DFT results

cubic SrRuO₃ by PBE → volume of the unit cell (5 atoms) 62.44 Å³, volume per atom 12.49 Å³
InTe (C2/m) by PBEsol → volume of the unit cell (Z = 4) 241.4 Å³, volume per atom 30.17 Å³
Ca₂Si (Fm3̄m) by LDA → volume of the unit cell 350.7 Å³, number of atoms in the cell 12
YMg2In (P4/mmm) by r2SCAN → volume of the unit cell (Z = 1) 97.36 Å³
LaZnNTe (P63mc) by r2SCAN → volume of the unit cell 184.6 Å³, number of atoms in the cell 8
B₂PN (I4̄2d) by PBEsol → volume of the unit cell 136.0 Å³, number of formula units Z 4, volume per atom 8.501 Å³
YAlAs₂ (P4/mmm) by WC → volume of the unit cell 87.34 Å³, number of formula units Z 1, volume per atom 21.84 Å³
Heusler Co₂MnGe by vdW-DF3-opt2 → volume of the unit cell 184.2 Å³, number of atoms in the cell 16
ZrI₃ (Pmmn) by PBE0 → volume of the unit cell (16 atoms) 745.6 Å³
Co₂InSb (P2₁) by PET-MAD-S 1.6 (machine-learned potential) → volume of the unit cell (Z = 2) 122.5 Å³, volume per atom 15.31 Å³
Cs2SnGe3O9 (P63/m) by r2SCAN+rVV10 → volume of the unit cell (Z = 2) 480.0 Å³
RbPbCl₃ (R3̄c) by PBEsol → volume of the unit cell (hexagonal axes) 1001 Å³, number of atoms in the cell 30
AgScS₂ (I4̄2d) by HSE06 → volume of the unit cell (16 atoms) 391.7 Å³
ordered Sn₀.₅Ge₀.₅S (Pmc2₁) by rev-vdW-DF2 → volume of the unit cell 181.8 Å³, number of atoms in the cell 8
La2Be2I (P63/mmc) by PBE → volume of the unit cell 256.5 Å³, number of atoms in the cell 10
β-MgCl₂ by PBEsol+D3 → volume of the unit cell 65.05 Å³, number of atoms in the cell 3